DFT results

According to r2SCAN+U, elpasolite K<sub>2</sub>NaFeF<sub>6</sub> has a volumetric mass density of 3.16 g/cc.
At the DFT (r2SCAN) level, Ga4 Nb1 Ni5 (P4/mmm) shows an unscreened Drude plasma energy of 6.12 eV, a minimum principal-axis bare plasma energy ħω_p,min of 5.01 eV, a lowest plasmon excitation energy of 18.24 eV, a plasmonic FOM (−Re ε/Im ε) at 633 nm of 0.03, a solar absorptivity of the opaque material of 39 % and a visible transmittance T<sub>vis</sub> at a film thickness of 10 nm of 35 %.